At the PBEsol level, K3Sc3SeS2Te3 in Cm shows a bulk modulus B_0 of 40 GPa.
According to r2SCAN, hexagonal ZrNiGe in P6̄2m, no. 189 has a bulk modulus B_0 of 160 GPa.